{"formula": "Ca2MgRh2Sn3", "sg": "Cm, monoclinic", "xc": "r2SCAN meta-GGA", "electronic density of states at the Fermi level N(EF) [per eV per atom]": 0.42}
{"formula": "Ta3Pt5", "sg": "P4/mmm, tetragonal", "xc": "r2SCAN meta-GGA", "electronic density of states at the Fermi level N(EF) [per eV per atom]": 0.60}